Simulation summary

Cu3AuIn8 [Pm-3m] by PET-OMAD-S (machine-learned potential) → cell volume V (Z = 1) 253.4 Å³
In6PAs5 [C222] by DFT (LDA) → cell volume V 648.6 Å³, number of formula units Z 2, volume per atom 27.03 Å³
Ag7PbP3S12 [P21/c] by B3LYP (remark: it relaxed far from the starting structure) → unit cell volume 2291 Å³, number of atoms in the cell 92, volume per atom 24.90 Å³
LiAu2F6 [P321] by DFT-PBEsol → cell volume (9 atoms) 127.7 Å³
RhPd2Pt [P63/mmc] by DFT (r2SCAN) → cell volume (8 atoms) 118.6 Å³
CaC2-III [C2/m] by DFT (r2SCAN) → unit cell volume 194.9 Å³, number of formula units Z 4
Ti3NbC3N [Amm2] by GFN1-xTB (tight binding) → cell volume 146.6 Å³, number of formula units Z 2, volume per atom 9.165 Å³
FeSi [Fm-3m] by DFT-PBE (remark: not the ground state) → unit-cell volume 106.1 Å³, number of formula units Z 4
Li2MoO4 [Pnma] by r²SCAN+U+rVV10 → cell volume V (Z = 4) 319.5 Å³, volume per atom 11.41 Å³
Hf4O7Te [Pmm2] by MACE-MPA-0 (machine-learned potential) → cell volume V (Z = 1) 177.8 Å³
MnO(OH)2 [Cc] by r²SCAN+U+rVV10 → conventional cell volume 180.5 Å³, number of atoms in the cell 24
SrSnS3 [Pnma] by PET-OMAD-S+D3(BJ) (machine-learned potential) → conventional cell volume 424.3 Å³, number of formula units Z 4, volume per atom 21.22 Å³